Calculated properties

Calculations on tetragonal Al4LuNb2 (I4/mmm) with DFT (r2SCAN) yield a unit cell volume (14 atoms) of 254.0 Å³.